{"compound": "Sr2BaBN3", "space_group": "P4/mmm", "method": "MACE-MPA-0 (machine-learned potential)", "volume of the conventional unit cell (Z = 1) [Å³]": 134.4}